Simulation summary

Crystal & Space group & Theory & Remark & Result \\
\hline
tetragonal Fe$_{8}$Ga & I4/mmm & r²SCAN & not an altermagnet & current spin polarization P (maximized over direction) 0.00 %; largest altermagnetic splitting between spin-up and spin-down bands 0.00 eV; average AM spin splitting 0.000 eV \\
Magnéli phase V$_{4}$O$_{7}$ & - & r2SCAN+U & not an altermagnet & current spin polarization P (maximized over direction) 0.00 %; largest altermagnetic splitting between spin-up and spin-down bands 0.00 eV; average AM spin splitting 0.000 eV \\
tetragonal ErFeC & P4$_{2}$/mmc & r²SCAN & not an altermagnet & current spin polarization P (maximized over direction) 0.00 %; largest altermagnetic splitting between spin-up and spin-down bands 0.00 eV; average AM spin splitting 0.000 eV \\
MoBO₃ & No. 167 & r²SCAN & not an altermagnet & current spin polarization P (maximized over direction) 0.00 %; largest altermagnetic splitting between spin-up and spin-down bands 0.00 eV; average AM spin splitting 0.000 eV \\
tetragonal LiMn$_{2}$SbN & P4/mmm & r²SCAN & - & current spin polarization P (maximized over direction) 16 %; largest altermagnetic splitting between spin-up and spin-down bands 2.36 eV; average AM spin splitting 0.591 eV; energy of the lowest non-altermagnetic order relative to the lowest altermagnetic order 45.1 meV per magnetic atom \\